Computed values

With r2SCAN+rVV10, we obtain for the rubidium zirconium selenide RbZrSe2 (R-3m) an energy of formation of -1.56 eV/atom.
Calculations on B2SeS2 (Cm) with r2SCAN+rVV10 yield an energy of formation of -0.36 eV/atom.
With r2SCAN+rVV10, we obtain for the gallium aluminum selenide GaAlSe3 (Cc) an energy of formation of -0.84 eV/atom.
With r²SCAN, we obtain for the praseodymium palladium phosphide PrPdP (P6_3/mmc) an energy of formation of -1.38 eV/atom.